First-principles data

DFT-r2SCAN predicts that Ga₂K₃As₂ in No. 71 has a formation energy of -0.55 eV/atom.
N12 gives Ag7Cu in R-3m (remark: doubtful: it includes the strain energy of another functional's geometry) a formation energy of 0.03 eV/atom.